Simulation summary

CaMn3Cl8 [#166] by r2SCAN+U+rVV10 → dNN(Mn–Cl) 2.55 angstrom, dNN(Ca–Cl) 2.70 angstrom
Sr2AuAl [#160] by r2SCAN+rVV10 → average DOS within approximately ±0.2 eV of the Fermi level 0.781 states/eV per atom, average vF 4.002 10⁵ m/s
CsPbAsO4 [P21/m], self-trapped electron by r2SCAN meta-GGA → polaron binding energy 0.65 eV, level position below the CBM 3.33 eV, lattice deformation energy 2.68 eV, migration barrier 0.65 eV
ZnFeSnO4 [#91], 119Sn Mössbauer resonance by r2SCAN meta-GGA → chemical isomer shift of tin relative to SnO2 or CaSnO3 0.30 mm/s, Sn Mössbauer ΔEQ 0.32 mm/s, EFG Vzz (Sn) -3.66 ×10²¹ V/m², Sn quadrupolar asymmetry parameter ηQ 0.61
CsBaZnBr5 [C2/c] by r2SCAN+rVV10 shifted to the HSE06 gap → threshold energy for direct absorption of 1 per micrometer 5.17 eV, calculated absorption threshold measured from the band-gap energy 0.06 eV, threshold energy for direct absorption of 10 per micrometer 5.80 eV, coefficient of direct absorption for 589 nm light 0.00 per μm, ideal PCE at 0.5 μm absorber thickness (direct transitions only) 0.0 %
Ca4Cu3Si [#25] by r2SCAN meta-GGA → bulk modulus B 43 GPa
InGaSe3 [#36] by r2SCAN+rVV10 → elastic stiffness constant C44 2.4 GPa, elastic stiffness constant C55 26.1 GPa, elastic stiffness constant C66 13.9 GPa
TiNbCu4 [#71] by r2SCAN+D3(BJ)-ATM → calculated energy gap 0.00 eV
NiPd3Cu2 [#164] by r2SCAN meta-GGA → E_f -0.07 eV/atom
ordered Sr0.5Ca0.5AuZn [#164] by r2SCAN meta-GGA (remark: metallic, and in good metals electrons carry most of the heat) → ratio of bulk to shear moduli (K/G) 3.01, speed of sound (longitudinal) 3.21 km s⁻¹, sound velocity vT (shear mode) 1.54 km s⁻¹, average sound velocity 1.73 km s⁻¹, characteristic Debye temperature Θ 180 K, κph,min 0.43 W/mK
Co2TiSi2 [#139] by r2SCAN meta-GGA → ρλ along the c-axis 7.781 10⁻¹⁶ Ω m²
LaCuAsP [#139] by r2SCAN meta-GGA → occupied As 4s band center relative to the Fermi level -10.51 eV, As 4p PDOS per atom integrated over occupied states 3.4, occupied As 4p band center relative to the Fermi level -2.86 eV, P 3p PDOS per atom integrated over occupied states 4.0, occupied P 3p band center relative to the Fermi level -3.17 eV
wolframite-type manganese molybdate by r2SCAN+U → manganese phonon band centre 188 cm^-1, molybdenum phonon band centre 272 cm^-1, oxygen phonon band centre 444 cm^-1
SrGaTaO5 [C2/c], O vacancy, site 8f at 0.2 0.44 0.91, in the growth that favours it most by r2SCAN with HSE06 band edges (remark: further charges may be stable) → E_form at the VBM (q = +2) -5.09 eV, E_form at the VBM (q = +1) -1.45 eV, E_form at the VBM (q = 0) 1.51 eV
La2Mn2O3Se2 [#139] by GW (G0W0@r2SCAN) → VBM quasiparticle weight Z 0.72, QP renormalization factor Z_CBM 0.75
MgAl2S4 [Pnma], S vacancy, site 8d at 0.16 0.5 0.24 by HSE06 hybrid DFT → (2+/0) defect level above the top of the valence band 2.37 eV, (2+/0) defect level below the bottom of the conduction band 1.69 eV, acceptor ionization energy (0/−) 3.89 eV, (0/−) defect level below the bottom of the conduction band 0.18 eV
C5H7N3O2S [#14] by r2SCAN+rVV10 → E_f -0.09 eV/atom
Sc2PdGa [#51] by r2SCAN meta-GGA → abs. cross section per particle volume (small sphere in water, 400–700 nm) 18 μm²/μm³, abs. cross section per particle volume (small sphere in water, 700–1350 nm) 7.0 μm²/μm³
NiPtS4 [#10], at 300 K by r2SCAN+rVV10 → a-axis phonon thermal conductivity κph 66 W/mK, lattice thermal conductivity along [010] 99 W/mK, lattice thermal conductivity along the c axis 9.1 W/mK
Ge–Te–Se glass (6 at.% Ge, 60 at.% Te and 34 at.% Se) by r2SCAN+rVV10 (remark: a learned potential made the glass; this method failed its lab check; its conductivities tend to be low) → vibrational thermal conductivity at 600 K in the Allen–Feldman model 0.132 W/mK
ordered Zn0.5Cd0.25Hg0.25S0.75Se0.25 [#6], +2.4% biaxial strain in the (001) plane, other dimensions held by Stillinger-Weber (force field) → lowest Γ-point phonon frequency excluding acoustic modes (imaginary reported as negative) 66.07 cm^-1
Li7MgScHf6N12 [C2] by r2SCAN meta-GGA → modulus of rigidity (G) 134 GPa, Young's modulus 316 GPa
anatase titanium dioxide [#141], Y_Ti–Y_Ti center by r2SCAN meta-GGA → binding energy of the complex for Y_Ti (q = 0) + Y_Ti (q = 0) -> (Y_Ti–Y_Ti) (q = 0) (positive = bound) -0.04 eV, binding energy of the complex for Y_Ti (q = -1) + Y_Ti (q = 0) -> (Y_Ti–Y_Ti) (q = -1) (positive = bound) 0.03 eV, binding energy of the complex for Y_Ti (q = -1) + Y_Ti (q = -1) -> (Y_Ti–Y_Ti) (q = -2) (positive = bound) -0.13 eV
TaFe [Pm-3m] by DFT-LDA → average DOS within approximately ±0.4 eV of the Fermi level 0.892 states/eV per atom, spin polarization P close to the Fermi level 50.09 %, highest spin moment of any atom 1.014 μB
CeBi2Cu2O4S2 [#139] by r2SCAN meta-GGA → ρλ product along the least favorable axis 651 ×10⁻¹⁶ Ω m², spin polarization of the current 93 %
Sr3Fe2O5 [#65] by HSE06 hybrid DFT → ε_inf 4.53, refractive index n 2.13, Δn 0.263, electronic zero-frequency reflectivity R(0) 0.130, electronic polarizability αe 18.3 Å³ per formula unit
LuLiSn2 [P4/nmm] by HSE06 hybrid DFT → C33 64.43 GPa, C44 32.04 GPa, Poisson's ratio from the Hill-averaged bulk and shear moduli 0.235, longitudinal wave speed cL in a polycrystal 3.570 km s⁻¹, aggregate shear-wave velocity VS 2.101 km s⁻¹, Debye temperature (elastic) 244.4 K
RbEuZrF7 [#63] by HSE06 hybrid DFT → calculated energy gap 2.50 eV
CuAu-I ordered In0.5Ga0.5As, V_As–S_As center, an ordered alloy by HSE06 hybrid DFT → binding energy of the complex for S_As (q = +1) + V_As (q = +1) -> (S_As–V_As) (q = +2) (positive = bound) -0.06 eV, binding energy of the complex for S_As (q = +1) + V_As (q = +1) + 2 e⁻ -> (S_As–V_As) (q = 0) (positive = bound) 0.02 eV
Sr4Bi6O19 [#197], p-type conduction by HSE06+SOC (remark: The holes are so heavy that they may hop rather than move in bands, which the calculation assumes) → thermopower S with 1e+18 carriers/cm³ at 600 K 816 uV/K, thermopower S with 1e+19 carriers/cm³ at 600 K 618 uV/K, thermopower S with 1e+20 carriers/cm³ at 600 K 418 uV/K, thermopower S with 1e+21 carriers/cm³ at 600 K 214 uV/K
Ca2Cu3AgP4 [P-4m2] by r2SCAN meta-GGA → average Bader charge of Ca 1.45 e, average Bader charge of Cu 0.14 e, average Bader charge of Ag -0.02 e, average Bader charge of P -0.83 e
Mn7O12 [Im-3] by HSE06 hybrid DFT → calculated single-spin-channel band gap 3.78 eV